| Compound | Space group | Functional | Result |
|---|---|---|---|
| AgGaSnSe4 | I-4 | r²SCAN + spin-orbit coupling | spin-orbit split-off energy 0.27 eV; spin splitting of the valence band 0.00 meV; valence-band linear Rashba/Dresselhaus spin-splitting coefficient 0.08 eV Å; spin splitting of the conduction band 0.00 meV |
| tetragonal Sr8As5Br | I-4, No. 82 | r²SCAN + spin-orbit coupling | spin-orbit split-off energy 0.22 eV; spin splitting of the valence band 0.00 meV; spin splitting of the conduction band 0.00 meV |
| tetragonal Ag3InGa2Se6 | I-4, No. 82 | r²SCAN + spin-orbit coupling | spin-orbit split-off energy 0.22 eV; spin splitting of the valence band 19 meV; valence-band linear Rashba/Dresselhaus spin-splitting coefficient 0.34 eV Å; spin splitting of the conduction band 0.00 meV; spin-splitting coefficient α_CB 0.09 eV Å |